Calculated properties

LDA predicts that rock-salt calcium monotelluride (CaTe) has a mean linear thermal expansion coefficient at 300 K of 14.57 10⁻⁶/K, a mean Grüneisen parameter at 300 K of 1.465, a heat capacity at constant pressure at 300 K of 49.00 J/(mol K) and an entropy at 298.15 K of 78.68 J/(mol K). Experimentally, CaTe (Fm-3m) has a standard entropy of 80.8 J/(mol K) (298 K).